Calculated properties

| compound | space group | theory | remark | result |
|---|---|---|---|---|
| B33 HfNi | Cmcm | r²SCAN | - | cell volume V (Z = 4) 127.1 Å³ |
| NaBiTiO4 | P21/c | r2SCAN+rVV10 | - | cell volume V 367.4 Å³; number of atoms in the cell 28; volume per atom 13.12 Å³ |
| Y2MoRu3 | R-3m | r2SCAN+rVV10 | - | cell volume V (hexagonal axes, Z = 3) 324.2 Å³ |
| FePb2 | I4/mcm | HISS | doubtful | cell volume V 285.2 Å³; number of formula units Z 4; volume per atom 23.76 Å³ |